Computed values

* Bi1 Ir1 O6 Zr1 [P-31c]: r²SCAN mean field temperature 280 K, Curie Weiss temperature 280 K, magnon bandwidth 105 meV
* Fe1 Nb5 Ta2 [Pbam]: r²SCAN mean field temperature 467 K, Curie Weiss temperature 396 K, magnon bandwidth 208 meV
* Hf3Zr3CoGa2 [P-62m]: r²SCAN mean field temperature 12 K, magnon bandwidth 45 meV
* K2Mn(SO4)F3 [Pbcn]: r²SCAN+U mean field temperature 57 K, Curie Weiss temperature -57 K, magnon bandwidth 7.3 meV, fastest magnon speed 4.0 km/s
* Rb2CuNiO4 [Fdd2]: r²SCAN+U mean field temperature 4.6 K, Curie Weiss temperature -4.6 K
* La3FeAlS7 [P63]: r²SCAN mean field temperature 338 K, Curie Weiss temperature -341 K, magnon bandwidth 45 meV, fastest magnon speed 21 km/s